First-principles data

## ZnNiLa$_2$ in No. 38, biaxially strained by +3% in the (001) plane, cell otherwise fixed
PBEsol results
lowest optical phonon at the zone centre (negative if imaginary): 34.36 cm⁻¹

## BeAl3As3Se in Pmn21
HSEsol results
calculated least direct gap: 2.41 eV
density: 3.88 g/cm³

## CdCu$_2$SiSe$_4$ in No. 31, +3% [010] uniaxial strain
SevenNet-l3i5 (machine-learned potential) results
lowest optical phonon at the zone centre (negative if imaginary): 39.64 cm⁻¹

## Mn$_3$SbTe$_3$ in No. 176
r2SCAN + spin-orbit coupling results
magnetic anisotropy constant: 1.75 MJ/m³
magnetic anisotropy energy: 0.69 meV per magnetic atom

## Ni5P2 in P63cm, (10-10) surface, ending in 2 Ni over NiP2
r²SCAN results
work function: 4.94 eV

## NiLaGe in No. 129
r²SCAN results
volume: 20.9 Å³/atom

## Cs2CoMnS4 in Fddd
r2SCAN+rVV10 results
energy above hull: 5 meV/atom
cohesive energy: 3.85 eV/atom
density: 3.74 g/cm³

## PdTlH$_2$F$_8$ in No. 2
r2SCAN+rVV10 results
layer electron affinity: 6.59 eV
layer thickness between outermost nuclei: 2.61 Å
layer spacing in the crystal: 3.60 Å
shortest contact between layers: 2.55 Å